According to r²SCAN, CaAlF5 in C222_1 has a cell volume (Z = 4) of 348.6 Å³.